LuBiV2O8 (I-4) / MACE-MPA-0 (machine-learned potential) / volume of the conventional unit cell: 298.8 Å³ / number of formula units Z: 2
Sr8La4Cu3O6N6 (#71) / r²SCAN / volume of the conventional unit cell (54 atoms): 947.7 Å³
Ga4AlBN2As4 (#8) / PBEsol / volume of the conventional unit cell (Z = 2): 412.0 Å³
Cu2CdSiS2Te2 (C2) / LDA / volume of the conventional unit cell: 356.3 Å³ / number of formula units Z: 2 / volume per atom: 22.27 Å³